DFT results

- AgInZrSe<sub>3</sub> (P2<sub>1</sub>/m): r2SCAN+rVV10 field gradient Vzz (Zr) -4.05 ×10²¹ V/m², field gradient's asymmetry (Zr) 0.59, quadrupole coupling size (Zr) 17.2 MHz, highest NQR line (Zr) 4.88 MHz
- AcCrTeO<sub>6</sub> (P312): r2SCAN+U field gradient Vzz (Cr) 1.10 ×10²¹ V/m², field gradient's asymmetry (Cr) 0.02, quadrupole coupling size (Cr) 3.99 MHz, highest NQR line (Cr) 2.00 MHz, field gradient Vzz (Ac) -29.9 ×10²¹ V/m², field gradient's asymmetry (Ac) 0.00
- LaY3S4 (Cmmm): DFT-r2SCAN field gradient Vzz (La) 1.27 ×10²¹ V/m², field gradient's asymmetry (La) 1, quadrupole coupling size (La) 6.35 MHz, highest NQR line (La) 1.21 MHz
- CsMn<sub>4</sub>S<sub>8</sub> (R-3m): r2SCAN+rVV10 field gradient Vzz (Cs) -11.0 ×10²¹ V/m², field gradient's asymmetry (Cs) 0.00, quadrupole coupling size (Cs) 0.916 MHz, highest NQR line (Cs) 0.196 MHz
- CsTlMnBr4 (P21/m, #11): r2SCAN+U+rVV10 field gradient Vzz (Cs) 3.19 ×10²¹ V/m², field gradient's asymmetry (Cs) 0.80, quadrupole coupling size (Cs) 0.265 MHz, highest NQR line (Cs) 0.053 MHz, field gradient Vzz (Tl) 7.36 ×10²¹ V/m², field gradient's asymmetry (Tl) 0.59
- Ba<sub>2</sub>Cu<sub>3</sub>AgSb<sub>4</sub> (P-4m2): r2SCAN+rVV10 field gradient Vzz (Ba) 2.82 ×10²¹ V/m², field gradient's asymmetry (Ba) 0.07, quadrupole coupling size (Ba) 16.1 MHz, highest NQR line (Ba) 8.05 MHz, field gradient Vzz (Ag) -0.41 ×10²¹ V/m², field gradient's asymmetry (Ag) 0.00
- LaMg<sub>2</sub>Ag<sub>2</sub>In<sub>2</sub> (R-3m): DFT-r2SCAN field gradient Vzz (La) 0.24 ×10²¹ V/m², field gradient's asymmetry (La) 0.00, quadrupole coupling size (La) 1.21 MHz, highest NQR line (La) 0.259 MHz, field gradient Vzz (Mg) 0.27 ×10²¹ V/m², field gradient's asymmetry (Mg) 0.00
- La<sub>2</sub>RuIr<sub>3</sub>Si<sub>4</sub> (P-4m2): DFT-r2SCAN field gradient Vzz (La) -9.50 ×10²¹ V/m², field gradient's asymmetry (La) 0.09, quadrupole coupling size (La) 47.3 MHz, highest NQR line (La) 10.1 MHz, field gradient's asymmetry (Ru) 0.00
- CaAgScSe<sub>3</sub> (P2<sub>1</sub>/m): DFT-r2SCAN field gradient Vzz (Sc) 0.81 ×10²¹ V/m², field gradient's asymmetry (Sc) 0.56, quadrupole coupling size (Sc) 4.31 MHz, highest NQR line (Sc) 0.894 MHz
- double perovskite NaBa<sub>2</sub>IO<sub>6</sub>: DFT-r2SCAN field gradient Vzz (Na) 0.00 ×10²¹ V/m², field gradient Vzz (Ba) 0.00 ×10²¹ V/m², field gradient Vzz (I) 0.00 ×10²¹ V/m², field gradient Vzz (O) 13.1 ×10²¹ V/m², field gradient's asymmetry (O) 0.00, quadrupole coupling size (O) 8.14 MHz
- Ca<sub>4</sub>MgN (Cmcm): r2SCAN+rVV10 field gradient Vzz (N) 1.11 ×10²¹ V/m², field gradient's asymmetry (N) 0.21, quadrupole coupling size (N) 0.551 MHz, highest NQR line (N) 0.443 MHz
- KH2PO2 (C2/c): DFT-r2SCAN field gradient Vzz (K) 1.37 ×10²¹ V/m², field gradient's asymmetry (K) 0.52, quadrupole coupling size (K) 2.00 MHz, highest NQR line (K) 1.04 MHz, field gradient Vzz (H) 1.61 ×10²¹ V/m², field gradient's asymmetry (H) 0.04